Li$_{2}$PtH$_{2}$ (Immm)
functional: r2SCAN
E above hull: 0.0 meV/atom
energy of cohesion: 3.25 eV per atom
DOS at the Fermi level: 0.07 per eV per atom
γ$_{band}$: 0.80 mJ/(mol K²)
D$_{calc}$: 7.12 g/cm3
formation energy per atom including spin-orbit coupling: -0.536 eV per atom

FeIr$_{5}$ (Cm)
functional: r2SCAN
E above hull: 54 meV/atom
energy of cohesion: 6.75 eV per atom
DOS at the Fermi level: 0.91 per eV per atom
γ$_{band}$: 12.90 mJ/(mol K²)
D$_{calc}$: 20.15 g/cm3
formation energy per atom including spin-orbit coupling: -0.034 eV per atom

CoPtS$_{4}$ (P2/m)
functional: r2SCAN+rVV10
E above hull: 69 meV/atom
energy of cohesion: 4.31 eV per atom
DOS at the Fermi level: 0.24 per eV per atom
γ$_{band}$: 3.42 mJ/(mol K²)
D$_{calc}$: 6.48 g/cm3
formation energy per atom including spin-orbit coupling: -0.406 eV per atom

Ta$_{3}$Fe (Pm$\bar{3}$n)
functional: PBEsol+DMFT
coefficient of the T-linear term in the electronic heat capacity: 8.580 mJ/(mol K²)

Zr$_{3}$Ag (Fm$\bar{3}$m)
functional: a learned potential, harmonic, at constant volume, without any electrons' part, on a structure that the potential relaxed and DFT didn't
harmonic heat capacity at 298 K by a learned potential: 96.8 J/(mol K)

NbOsTe4 (Pmn21)
functional: r2SCAN+rVV10
E above hull: 20 meV/atom
energy of cohesion: 4.56 eV per atom
DOS at the Fermi level: 0.38 per eV per atom
γ$_{band}$: 5.40 mJ/(mol K²)
D$_{calc}$: 8.42 g/cm3
formation energy per atom including spin-orbit coupling: -0.323 eV per atom

SbP (C2/m)
functional: r2SCAN+rVV10
E above hull: 82 meV/atom
energy of cohesion: 3.09 eV per atom
DOS at the Fermi level: 0.22 per eV per atom
γ$_{band}$: 1.06 mJ/(mol K²)
D$_{calc}$: 4.70 g/cm3
formation energy per atom including spin-orbit coupling: 0.083 eV per atom

CuRu$_{4}$ (C2/m)
functional: PBEsol+DMFT
coefficient of the T-linear term in the electronic heat capacity: 14.885 mJ/(mol K²)